1. PdAu3 (I4/mmm, #139): r2SCAN unit cell volume 134.6 Å³, number of atoms in the cell 8
2. gold dioxide (AuO2) (P4_2/mnm, #136): r2SCAN unit cell volume 70.86 Å³, number of atoms in the cell 6